| Formula | Symmetry | Method | Result |
|---|---|---|---|
| Ba3Gd2O5Br2 | I4/mmm | r²SCAN+rVV10 | theoretical E_gap 3.70 eV |
| TiNbCN | R3m | PBEsol | basal-plane resistivity scaling figure of merit (ρ0λ) 7.181 10⁻¹⁶ Ω m²; ρλ figure of merit for c-axis transport 12.50 10⁻¹⁶ Ω m² |